Q: What does DFT (r2SCAN) give for BrCu$_6$O$_8$Y (No. 225)?
A: The plasma frequency is 1.29 eV, the rms Fermi velocity is 2.65 ×10⁵ m/s, the resistivity times mean free path is 80.1 ×10⁻¹⁶ Ω m² and the spin polarisation of current is 100 %.